{"formula": "AgAu3La2Sn4", "sg": "P-4m2", "xc": "r²SCAN", "real part of the dielectric function at 633 nm": -0.10, "imaginary part of the relative permittivity at 633 nm": 21}
{"formula": "Mg6NiRh5", "sg": "Immm", "xc": "r²SCAN", "real part of the dielectric function at 633 nm": -6.6, "imaginary part of the relative permittivity at 633 nm": 14}
{"formula": "Ga7IrLa2", "sg": "P-4m2", "xc": "r²SCAN", "real part of the dielectric function at 633 nm": -5.2, "imaginary part of the relative permittivity at 633 nm": 36}
{"formula": "CaPd3Sb4Sr2", "sg": "P-4m2", "xc": "r²SCAN+rVV10", "real part of the dielectric function at 633 nm": 2.5, "imaginary part of the relative permittivity at 633 nm": 7.4}
{"formula": "NTi4", "sg": "Cmmm", "xc": "r²SCAN", "real part of the dielectric function at 633 nm": 2.9, "imaginary part of the relative permittivity at 633 nm": 22}
{"formula": "Ga6Mg23", "sg": "Fm-3m", "xc": "r²SCAN", "real part of the dielectric function at 633 nm": -25, "imaginary part of the relative permittivity at 633 nm": 25}
{"formula": "Ir2TaZn", "sg": "Pmmm", "xc": "r²SCAN", "real part of the dielectric function at 633 nm": 9.5, "imaginary part of the relative permittivity at 633 nm": 22}
{"formula": "AlHf2N", "sg": "R-3m", "xc": "r²SCAN", "real part of the dielectric function at 633 nm": 4.3, "imaginary part of the relative permittivity at 633 nm": 22}
{"formula": "NbPdRhRu", "sg": "Pmmm", "xc": "r²SCAN", "real part of the dielectric function at 633 nm": -2.4, "imaginary part of the relative permittivity at 633 nm": 50}
{"formula": "Ga2InPd7", "sg": "I4/mmm", "xc": "r²SCAN", "real part of the dielectric function at 633 nm": -7.0, "imaginary part of the relative permittivity at 633 nm": 21}
{"formula": "AgCa4Rh", "sg": "C2/c", "xc": "r²SCAN", "real part of the dielectric function at 633 nm": -7.3, "imaginary part of the relative permittivity at 633 nm": 9.4}
{"formula": "La2ZnSi3", "sg": "P-6m2", "xc": "r²SCAN", "real part of the dielectric function at 633 nm": -0.56, "imaginary part of the relative permittivity at 633 nm": 20}
{"formula": "AgCaMg", "sg": "C2/m", "xc": "r²SCAN", "real part of the dielectric function at 633 nm": -15, "imaginary part of the relative permittivity at 633 nm": 8.8}
{"formula": "CaSc2Pd3", "sg": "P4/mmm", "xc": "r²SCAN", "real part of the dielectric function at 633 nm": -5.2, "imaginary part of the relative permittivity at 633 nm": 6.2}
{"formula": "CaCu2Ga2", "sg": "P4/nmm", "xc": "r²SCAN", "real part of the dielectric function at 633 nm": -17, "imaginary part of the relative permittivity at 633 nm": 16}
{"formula": "Ir7Nd2", "sg": "R-3m", "xc": "r²SCAN", "real part of the dielectric function at 633 nm": -8.1, "imaginary part of the relative permittivity at 633 nm": 32}
{"formula": "Sb4Sn5Te", "sg": "Immm", "xc": "r²SCAN+rVV10", "real part of the dielectric function at 633 nm": -25, "imaginary part of the relative permittivity at 633 nm": 28}
{"formula": "scandium monosulfide", "sg": "P6_3/mmc", "xc": "r²SCAN", "real part of the dielectric function at 633 nm": -4.7, "imaginary part of the relative permittivity at 633 nm": 6.7}
{"formula": "S3Y4Zn", "sg": "I4/mmm", "xc": "r²SCAN", "real part of the dielectric function at 633 nm": -1.1, "imaginary part of the relative permittivity at 633 nm": 11}
{"formula": "Ir5Nb2Ti", "sg": "Pbam", "xc": "r²SCAN", "real part of the dielectric function at 633 nm": 11, "imaginary part of the relative permittivity at 633 nm": 32}
{"formula": "Ag7Ga2Zn3", "sg": "Fmmm", "xc": "r²SCAN", "real part of the dielectric function at 633 nm": -22, "imaginary part of the relative permittivity at 633 nm": 17}
{"formula": "Heusler AlCu2Zr", "sg": "Fm-3m", "xc": "r²SCAN", "real part of the dielectric function at 633 nm": -0.05, "imaginary part of the relative permittivity at 633 nm": 17}
{"formula": "Au2Zn3Al", "sg": "Cmcm", "xc": "r²SCAN", "real part of the dielectric function at 633 nm": -1.3, "imaginary part of the relative permittivity at 633 nm": 16}
{"formula": "Ca3Cu2Pd7", "sg": "R-3m", "xc": "r²SCAN", "real part of the dielectric function at 633 nm": -8.3, "imaginary part of the relative permittivity at 633 nm": 20}